At the r2SCAN+rVV10 level, a neutral missing In atom in chalcopyrite AlInAs₂ (under indium-rich conditions) shows a defect formation enthalpy ΔHf of 4.22 eV.
According to r2SCAN, monoclinic AgC₃O₅N₅ (space group P2₁/c) has a modulus of elasticity in shear of 6.7 GPa, a modulus of elasticity in tension of 16.9 GPa, a Poisson's ratio of 0.27, a crystallographic density Dx of 2.73 g cm⁻³, a bulk modulus −V(∂P/∂V) of 8.2 GPa and a universal anisotropy index A^U of 4.1.
At the r2SCAN+rVV10 level, orthorhombic AgFr₂I₅ (space group Fmmm) shows a convex hull distance ΔE_hull of 41 meV/atom, a crystallographic density Dx of 5.21 g cm⁻³ and a formation energy per atom including spin-orbit coupling of -0.921 eV atom⁻¹.
At the PBEsol level, LaPdInGa2 (space group I-4m2) shows a V/N of 20.4 A^3/atom.